DFT results

Q: What does SevenNet-0 (machine-learned potential) give for GaAl6N4As3 (R3m) (remark: doubtful: it relaxed to a cell whose proportions differ from the given one's by over 8%)?
A: The cell volume (hexagonal axes, 42 atoms) is 612.5 Å³.

Task: estimate the r2SCAN meta-GGA result for ZrP2 (Pnma).
Answer: cell volume (Z = 4) 202.1 Å³ and volume per atom 16.84 Å³

Task: estimate the r2SCAN meta-GGA result for Na2HgTe2 (I4/mmm).
Answer: cell volume 368.0 Å³ and number of atoms in the cell 10

Task: estimate the GGA-PBEsol result for rock salt TiN.
Answer: cell volume (Z = 4) 74.61 Å³

Task: estimate the SevenNet-0 (machine-learned potential) result for Rb3CrH6 (Fm-3m).
Answer: cell volume (40 atoms) 700.2 Å³

Task: estimate the r2SCAN meta-GGA result for Tl2FeSnTe4 (I-42m).
Answer: cell volume 525.0 Å³, number of formula units Z 2 and volume per atom 32.81 Å³

Q: What does r2SCAN meta-GGA give for NaPdInF6 (P-31c)?
A: The cell volume is 256.3 Å³ and the number of atoms in the cell is 18.

Q: What does r2SCAN meta-GGA give for BaAg2Cl4 (I422)?
A: The cell volume (14 atoms) is 378.0 Å³.

Task: estimate the r2SCAN+rVV10 result for InTe (Fm-3m).
Answer: cell volume (8 atoms) 237.2 Å³

Q: What does r2SCAN meta-GGA give for MnCoZn2 (I4/mmm)?
A: The cell volume is 102.6 Å³ and the number of formula units Z is 2.

Task: estimate the DFT-LDA result for Sr2(BH4)I3 (P3m1).
Answer: cell volume (Z = 1) 226.4 Å³

Q: What does r2SCAN meta-GGA give for SiGe3 (P-4m2)?
A: The cell volume is 88.13 Å³, the number of formula units Z is 1 and the volume per atom is 22.03 Å³.

Task: estimate the MACE-MPA-0 (machine-learned potential) result for TiSiO4 (Pmn21).
Answer: cell volume (Z = 2) 111.8 Å³

Task: estimate the vdW-DF3-opt2 result for η-TiNi3 (P63/mmc).
Answer: cell volume (Z = 4) 183.7 Å³

Task: estimate the r2SCAN meta-GGA result for BaIr2In5 (Immm).
Answer: cell volume 390.6 Å³, number of atoms in the cell 16 and volume per atom 24.41 Å³

Q: What does PET-OMat-S (machine-learned potential) give for body-centered tetragonal In (remark: doubtful)?
A: The cell volume (2 atoms) is 55.31 Å³.